Simulation summary

Q: What does r2SCAN give for Ni3Sn4 (R-3m)?
A: The plasma energy ħω_p is 6.21 eV, the root-mean-square Fermi velocity is 8.83 ×10⁵ m/s, the electrical resistivity times electron MFP is 11.4 ×10⁻¹⁶ Ω m², the smallest intraband plasma frequency is 4.49 eV, the ω_p,max is 6.91 eV and the electrical resistivity times electron mean free path (ρ·λ) for transport along the best axis is 9.32 ×10⁻¹⁶ Ω m².

Q: What does r2SCAN+rVV10 give for Sr4GaSb4 (No. 137)?
A: The plasma energy ħω_p is 1.84 eV, the root-mean-square Fermi velocity is 3.04 ×10⁵ m/s, the electrical resistivity times electron MFP is 48.4 ×10⁻¹⁶ Ω m², the smallest intraband plasma frequency is 1.80 eV, the ω_p,max is 1.87 eV and the electrical resistivity times electron mean free path (ρ·λ) for transport along the best axis is 47.1 ×10⁻¹⁶ Ω m².

Q: What does r2SCAN give for CoNi14Rh (No. 38)?
A: The plasma energy ħω_p is 5.30 eV, the root-mean-square Fermi velocity is 3.24 ×10⁵ m/s, the electrical resistivity times electron MFP is 7.83 ×10⁻¹⁶ Ω m², the smallest intraband plasma frequency is 4.87 eV, the ω_p,max is 5.51 eV and the electrical resistivity times electron mean free path (ρ·λ) for transport along the best axis is 6.85 ×10⁻¹⁶ Ω m².

Q: What does r2SCAN give for Ti3RuTe6 (No. 148)?
A: The plasma energy ħω_p is 1.36 eV, the root-mean-square Fermi velocity is 2.14 ×10⁵ m/s, the electrical resistivity times electron MFP is 64.1 ×10⁻¹⁶ Ω m², the smallest intraband plasma frequency is 1.31 eV, the ω_p,max is 1.44 eV and the electrical resistivity times electron mean free path (ρ·λ) for transport along the best axis is 63.4 ×10⁻¹⁶ Ω m².